[r²SCAN] Y₆Pd₁₆Al₇ (space group Fm3̄m): bulk modulus = 122 GPa